formula & symmetry & functional & remark & result \\
\hline
CrCo$_{3}$Ni & Cm & MEAM (force field) & - & volume of the unit cell 111.2 Å³; number of formula units Z 2 \\
In$_{3}$SeBr$_{7}$ & P3m1 & r²SCAN+rVV10 & - & conventional cell volume (Z = 1) 327.1 Å³ \\
WMoP2O8F2 & P-1 & DFT-PBEsol & doubtful: the cells may be in different spin or electronic states, so their differences needn't come from the stated change & unit cell volume 188.0 Å³; number of formula units Z 1; volume per atom 13.43 Å³ \\
Y$_{2}$Ru$_{3}$Si$_{5}$ & Ibam & DFT-r2SCAN & - & volume of the unit cell 648.4 Å³; number of formula units Z 4; volume per atom 16.21 Å³ \\
CaNi$_{2}$SiP & P4/nmm & DFT-r2SCAN & - & unit-cell volume (10 atoms) 143.3 Å³; volume per atom 14.33 Å³ \\
Pb3SSeTe & C2/m & PET-MAD-S 1.6 (machine-learned potential) & - & unit cell volume 730.3 Å³; number of atoms in the cell 24 \\
SiSn & Pmna & DFT-HSE06 & - & cell volume V (8 atoms) 211.8 Å³; volume per atom 26.48 Å³ \\
Mg$_{2}$PdAg & P4/mmm & DFT-r2SCAN & - & unit cell volume (Z = 1) 67.56 Å³ \\
SrGa$_{2}$O(BO$_{3}$)$_{2}$ & R-3c & DFT-HSE06 & - & unit cell volume (hexagonal axes) 1058 Å³; number of formula units Z 6 \\
MgS2O6 & R3 & HSE06+D3(BJ) & - & unit cell volume (hexagonal axes, Z = 3) 371.4 Å³ \\
K4SiGeP4 & I222 & DFT-HSE06 & - & conventional cell volume 559.1 Å³; number of atoms in the cell 20 \\
cubic perovskite BTO & - & SCAN & - & conventional cell volume (5 atoms) 63.72 Å³ \\